We ran r²SCAN on tetragonal Pd$_4$Ti$_3$ (space group I4/mmm, No. 139) and found that its largest atomic moment is 0.83 μB, its magnetisation is 0.00 T, its size of the spin polarisation at Fermi level is 0.00 % and its lead of parallel spins over the best other order is -17 meV per magnetic atom.
We ran r²SCAN on orthorhombic In$_4$RhBa (space group Pmma, No. 51) and found that its electrons per atom (filled shells, In 5p) is 2.1 and its band centre from the Fermi level (filled shells, In 5p) is -2.78 eV.
We ran HSE on cubic MgSc$_3$O (space group Pm$\bar{3}$m, No. 221) and found that its lowest optical phonon at the zone centre (negative if imaginary) is 214.8 cm⁻¹.
We ran optB88-vdW on orthorhombic Sn$_3$ZnO$_4$ (space group Pmm2, No. 25) and found that its hole mass (harmonic mean over directions) is 0.574 m_e.
We ran r²SCAN on hexagonal NiMg$_2$ and found that its permittivity at 633 nm (ε2) is 19.
When monoclinic RuTe$_2$O$_6$ (space group P2$_1$/c, No. 14) (evaluated at temperature T = 600 K) is calculated with r²SCAN, the frequency below which heat is carried (50%) is 38 cm-1 and the frequency below which heat is carried (90%) is 125 cm-1.
When rhombohedral ErHo$_3$Cs$_4$Se$_8$ (space group R$\bar{3}$m, No. 166) is calculated with r2SCAN+rVV10, the volume is 31.4 Å³ per atom.
We ran r2SCAN, from the optical spectrum on hexagonal In$_{12}$Au$_7$Ba$_2$ (space group P$\bar{6}$, No. 174) and found that its plasma energy of the free electrons is 3.75 eV.
We ran HSE06 with spin–orbit coupling on holes in tetragonal SrZrO3 (space group I4/mcm) and found that its Seebeck coefficient at 300 K (doping 1e+18 per cm³) is 732 μV/K, its Seebeck coefficient at 300 K (doping 1e+19 per cm³) is 534 μV/K, its Seebeck coefficient at 300 K (doping 1e+20 per cm³) is 337 μV/K and its Seebeck coefficient at 300 K (doping 1e+21 per cm³) is 151 μV/K.
When Al on Sn's site in K2Sn(NH2)6 (space group R-3) is calculated with r2SCAN with HSE06 band edges, the transition level above valence band (0/-1) is 2.42 eV and the transition level below conduction band (0/-1) is 1.42 eV.
When interstitial Li in Li4WO5 (space group P-1) (in the growth that favours it most) is calculated with r2SCAN with HSE06 band edges (remark: further charges may be stable), the formation energy with Fermi level at valence band top (charge +1) is -3.03 eV and the formation energy with Fermi level at valence band top (charge 0) is 0.85 eV.
When monoclinic Fe$_2$CdRbCl$_8$ (space group C2/m, No. 12) is calculated with r2SCAN+U+rVV10, the calculated whole band gap of the insulating spin is 4.49 eV.